Simulation summary

compound & symmetry & system & functional & remark & result \\
\hline
Sc2SiTe & R-3m & - & AM05 & - & lowest optical phonon at the zone centre (negative if imaginary) 142.9 cm⁻¹ \\
Y2CuAg & Amm2 & - & PET-OMat-S (machine-learned potential) & - & lowest optical phonon at the zone centre (negative if imaginary) 97.51 cm⁻¹ \\
Pb4ZnSe2Te3 & R3m & - & GFN1-xTB (tight binding) & - & lowest optical phonon at the zone centre (negative if imaginary) 17.63 cm⁻¹ \\
kesterite Ag2ZnGeSe4 & - & - & DFT-r2SCAN & - & lowest optical phonon at the zone centre (negative if imaginary) 20.60 cm⁻¹; mean lattice thermal conductivity at 300 K 0.681 W/(m K); lattice thermal conductivity across the c axis at 300 K 0.699 W/(m K); lattice thermal conductivity along the c axis at 300 K 0.644 W/(m K); mean lattice thermal conductivity at 300 K with a single isotope of each element 0.682 W/(m K) \\
SrAg5 & P6/mmm & - & vdW-DF2 & - & lowest optical phonon at the zone centre (negative if imaginary) 34.20 cm⁻¹ \\
BePbZn2S4 & I-42m & - & PET-OMat-S (machine-learned potential) & - & lowest optical phonon at the zone centre (negative if imaginary) 60.56 cm⁻¹ \\
MgZrIrIn & F-43m & - & DFT-r2SCAN & - & lowest optical phonon at the zone centre (negative if imaginary) 127.4 cm⁻¹; mean electronic relative permittivity 18.59; long-wavelength refractive index (mean over directions) 4.312; birefringence (extraordinary less ordinary index) 0.000 \\
1T-hafnium disulfide & - & - & rev-vdW-DF2 & - & lowest optical phonon at the zone centre (negative if imaginary) 148.1 cm⁻¹; mean lattice thermal conductivity at 300 K 12.20 W/(m K); lattice thermal conductivity across the c axis at 300 K 16.95 W/(m K); lattice thermal conductivity along the c axis at 300 K 2.713 W/(m K); mean lattice thermal conductivity at 300 K with a single isotope of each element 12.29 W/(m K) \\
NbPt & Amm2 & under uniaxial strain of +0.5% in the [001] direction & PET-MAD-S 1.6 (machine-learned potential) & - & lowest optical phonon at the zone centre (negative if imaginary) 80.83 cm⁻¹ \\
Li3AuCl4 & R3m & - & DFT (LDA) & - & lowest optical phonon at the zone centre (negative if imaginary) -47.00 cm⁻¹ \\
Ba2GaTaO6 & Fm-3m & - & r2SCAN+D3(BJ) & - & lowest optical phonon at the zone centre (negative if imaginary) 134.0 cm⁻¹; mean electronic relative permittivity 4.490; long-wavelength refractive index (mean over directions) 2.119; birefringence (extraordinary less ordinary index) 0.000 \\
Pb3CdS4 & P4/mmm & - & PET-MAD-S 1.6 (machine-learned potential) & - & lowest optical phonon at the zone centre (negative if imaginary) -59.40 cm⁻¹ \\
Hf3S3Se2Te & P3m1 & under biaxial strain of +2.25% in the (0001) plane, other dimensions fixed & r2SCAN+D3(BJ) & - & lowest optical phonon at the zone centre (negative if imaginary) 15.89 cm⁻¹ \\
MnFe3PdPt5 & Pmm2 & - & DFT-r2SCAN & not the ground state & lowest optical phonon at the zone centre (negative if imaginary) 41.91 cm⁻¹ \\
K2ScCl5 & P4/mmm & - & DFT-r2SCAN & - & lowest optical phonon at the zone centre (negative if imaginary) -34.39 cm⁻¹; mean electronic relative permittivity 2.514; long-wavelength refractive index (mean over directions) 1.586; birefringence (extraordinary less ordinary index) 0.031 \\
NaGaSnO4 & I-4 & - & DFT (LDA) & doubtful: it relaxed to a cell whose proportions differ from the given one's by over 8% & lowest optical phonon at the zone centre (negative if imaginary) 153.5 cm⁻¹ \\
Cd3S2Se & P63mc & - & DFT-PBEsol & - & lowest optical phonon at the zone centre (negative if imaginary) 22.63 cm⁻¹; mean lattice thermal conductivity at 300 K 7.712 W/(m K); lattice thermal conductivity along the c axis at 300 K 6.596 W/(m K); mean lattice thermal conductivity at 300 K with a single isotope of each element 7.950 W/(m K) \\
InHf2Ti & P4/mmm & - & PET-MAD-S 1.6 (machine-learned potential) & - & lowest optical phonon at the zone centre (negative if imaginary) 83.92 cm⁻¹ \\
Ag2In5Al & I4/mmm & - & MACE-MPA-0 (machine-learned potential) & - & lowest optical phonon at the zone centre (negative if imaginary) -43.02 cm⁻¹ \\
SO3 (sulfur trioxide) & P21/c & +0.75% equibiaxial strain in (001) & SevenNet-l3i5+D3(BJ) (machine-learned potential) & - & lowest optical phonon at the zone centre (negative if imaginary) 33.91 cm⁻¹ \\
NiAgAl2 & Fm-3m & - & GAM & - & lowest optical phonon at the zone centre (negative if imaginary) 142.6 cm⁻¹ \\
ordered In0.5GaAl0.5NAs & Cm & - & DFT-PBEsol & - & lowest optical phonon at the zone centre (negative if imaginary) 48.02 cm⁻¹ \\
Al3B2As5 & R3m & in the Ga3B2As5 lattice & SevenNet-l3i5 (machine-learned potential) & - & lowest optical phonon at the zone centre (negative if imaginary) 45.60 cm⁻¹ \\
Y2PdTe & R-3m & - & DFT-PBEsol & - & lowest optical phonon at the zone centre (negative if imaginary) 101.7 cm⁻¹; resistivity from phonons at 300 K (in the basal plane) 63.74 μΩ cm; resistivity from phonons at 300 K (along c) 60.41 μΩ cm; electron-phonon coupling constant λ 0.517; electrons' mean free path at 300 K 4.199 nm \\